DFT results

r2SCAN+rVV10 shifted to the HSE06 gap gives monoclinic C$_{15}$H$_{18}$O$_2$S (P2$_1$) a refractive index at 589 nm (at 14° from a) of 1.65, a refractive index at 589 nm (along b) of 1.77 and a refractive index at 589 nm (at 21° from c) of 1.89. r2SCAN predicts that orthorhombic Gd$_2$SiO$_4$Te (Pbcm) (T = 300 K) has a cubic forces at classical thermal displacements percent of harmonic of 15, a four phonon percent of heat carrying phonons scattering of 9 and a tunnelling percent of conductivity of 9.